Simulation summary

Within r2SCAN+rVV10, CaLa4Y3Se8 in R-3m is found to have an average net Bader charge per Ca atom of 1.42 e, an average net Bader charge per La atom of 1.47 e, an average net Bader charge per Y atom of 1.76 e and an average net Bader charge per Se atom of -1.57 e.

Within r²SCAN, BaSr4Al5Sn in P-6m2 is found to have an average net Bader charge per Ba atom of 1.03 e, an average net Bader charge per Sr atom of 1.25 e, an average net Bader charge per Al atom of -0.76 e and an average net Bader charge per Sn atom of -2.21 e.

Within r²SCAN, TiTa4W3 in Pmmm is found to have an average net Bader charge per Ti atom of 1.05 e, an average net Bader charge per Ta atom of 0.40 e and an average net Bader charge per W atom of -0.89 e.

La2CuIn8 in P4/mmm was studied in r²SCAN, where its average net Bader charge per La atom equals 1.23 e, its average net Bader charge per Cu atom equals -0.36 e and its average net Bader charge per In atom equals -0.26 e.

Within r2SCAN+rVV10, ZrAt2 in P21/m is found to have an average net Bader charge per Zr atom of 1.15 e and an average net Bader charge per At atom of -0.58 e.

Ca4RhAg in P4/mmm was studied in r²SCAN, where its average net Bader charge per Ca atom equals 1.22 e, its average net Bader charge per Rh atom equals -2.74 e and its average net Bader charge per Ag atom equals -2.12 e.

Sc6SbTe2 in Pnma was studied in r²SCAN, where its average net Bader charge per Sb atom equals -2.28 e and its average net Bader charge per Te atom equals -1.69 e.

BaMgPt2Zn in I-4m2 was studied in r²SCAN, where its average net Bader charge per Ba atom equals 1.28 e, its average net Bader charge per Mg atom equals 1.55 e, its average net Bader charge per Pt atom equals -1.54 e and its average net Bader charge per Zn atom equals 0.24 e.

Sr4GaBi in C2/c was studied in r²SCAN, where its average net Bader charge per Sr atom equals 1.14 e, its average net Bader charge per Ga atom equals -2.34 e and its average net Bader charge per Bi atom equals -2.22 e.

Ag3InHfTe4 in P-43m was studied in r2SCAN+rVV10, where its average net Bader charge per Ag atom equals 0.12 e, its average net Bader charge per In atom equals 0.59 e, its average net Bader charge per Hf atom equals 1.67 e and its average net Bader charge per Te atom equals -0.65 e.

Within r²SCAN, Sr3Au3Al in C2/m is found to have an average net Bader charge per Sr atom of 1.35 e, an average net Bader charge per Au atom of -1.73 e and an average net Bader charge per Al atom of 1.16 e.

SrBi2O4 in C2/m was studied in r2SCAN+rVV10, where its average net Bader charge per Sr atom equals 1.64 e, its average net Bader charge per Bi atom equals 1.75 e and its average net Bader charge per O atom equals -1.28 e.

Within r²SCAN, NbPt7 in C2/m is found to have an average net Bader charge per Nb atom of 1.75 e and an average net Bader charge per Pt atom of -0.25 e.

Ba2Pd2Ag in C2/c was studied in r²SCAN, where its average net Bader charge per Ba atom equals 1.17 e, its average net Bader charge per Pd atom equals -0.89 e and its average net Bader charge per Ag atom equals -0.57 e.

Co2NbSn in Fm-3m was studied in r²SCAN, where its average net Bader charge per Co atom equals -0.49 e, its average net Bader charge per Nb atom equals 0.98 e and its average net Bader charge per Sn atom equals -0.01 e.

K2LiRh3F12 in R-3m was studied in r²SCAN, where its average net Bader charge per K atom equals 0.94 e, its average net Bader charge per Li atom equals 0.92 e, its average net Bader charge per Rh atom equals 1.68 e and its average net Bader charge per F atom equals -0.65 e.

Within r²SCAN, Pt5Ag4 in I4/mmm is found to have an average net Bader charge per Pt atom of -0.19 e and an average net Bader charge per Ag atom of 0.24 e.

Cs5PdAs2 in P6_3/mmc was studied in r2SCAN+rVV10, where its average net Bader charge per Cs atom equals 0.66 e, its average net Bader charge per Pd atom equals -0.62 e and its average net Bader charge per As atom equals -1.33 e.

Within r²SCAN, V8Fe in I4/mmm is found to have an average net Bader charge per V atom of 0.14 e and an average net Bader charge per Fe atom of -1.09 e.

Ba2RuIrGa6 in Fm-3m was studied in r²SCAN, where its average net Bader charge per Ba atom equals 1.04 e, its average net Bader charge per Ru atom equals -0.99 e, its average net Bader charge per Ir atom equals -1.49 e and its average net Bader charge per Ga atom equals 0.06 e.

Within r²SCAN, Mg2Ga4Ge in I4/mmm is found to have an average net Bader charge per Mg atom of 1.58 e, an average net Bader charge per Ga atom of -0.56 e and an average net Bader charge per Ge atom of -0.94 e.

Within r²SCAN, Zr5Sn3B in P6_3/mcm is found to have an average net Bader charge per Zr atom of 1.29 e, an average net Bader charge per Sn atom of -1.55 e and an average net Bader charge per B atom of -1.79 e.

Within r2SCAN+rVV10, C14H13AgN2O10 in P-1 is found to have an average net Bader charge per Ag atom of 0.69 e, an average net Bader charge per C atom of 0.64 e, an average net Bader charge per O atom of -1.25 e, an average net Bader charge per N atom of -1.28 e and an average net Bader charge per H atom of 0.41 e.

La2NiRh4Sn3 in P-4m2 was studied in r²SCAN, where its average net Bader charge per La atom equals 1.60 e, its average net Bader charge per Ni atom equals -0.11 e, its average net Bader charge per Rh atom equals -0.93 e and its average net Bader charge per Sn atom equals 0.21 e.

BaSr2As2 in P-3m1 was studied in r2SCAN+rVV10, where its average net Bader charge per Ba atom equals 1.34 e, its average net Bader charge per Sr atom equals 1.37 e and its average net Bader charge per As atom equals -2.04 e.

Nb5Ge3B in P6_3/mcm was studied in r²SCAN, where its average net Bader charge per Nb atom equals 0.97 e, its average net Bader charge per Ge atom equals -1.18 e and its average net Bader charge per B atom equals -1.33 e.

MgCd4O5 in I4/m was studied in r²SCAN, where its average net Bader charge per Mg atom equals 1.75 e, its average net Bader charge per Cd atom equals 1.24 e and its average net Bader charge per O atom equals -1.34 e.

Ta3V3Pt2 in R32 was studied in r²SCAN, where its average net Bader charge per Ta atom equals 0.71 e, its average net Bader charge per V atom equals 0.79 e and its average net Bader charge per Pt atom equals -2.24 e.

Within r²SCAN, MgRhCuGa in F-43m is found to have an average net Bader charge per Mg atom of 1.60 e, an average net Bader charge per Rh atom of -1.37 e, an average net Bader charge per Cu atom of -0.39 e and an average net Bader charge per Ga atom of 0.16 e.

K2Mg2SbAs in P4mm was studied in r2SCAN+rVV10, where its average net Bader charge per K atom equals 0.75 e, its average net Bader charge per Mg atom equals 1.56 e, its average net Bader charge per Sb atom equals -2.29 e and its average net Bader charge per As atom equals -2.33 e.

Ti2PdPtCu2Ga2 in P-4m2 was studied in r²SCAN, where its average net Bader charge per Ti atom equals 1.47 e, its average net Bader charge per Pd atom equals -1.16 e, its average net Bader charge per Pt atom equals -1.59 e, its average net Bader charge per Cu atom equals -0.30 e and its average net Bader charge per Ga atom equals 0.21 e.

Within r2SCAN+rVV10, As2TeSe2 in R3m is found to have an average net Bader charge per As atom of 0.47 e, an average net Bader charge per Te atom of -0.03 e and an average net Bader charge per Se atom of -0.45 e.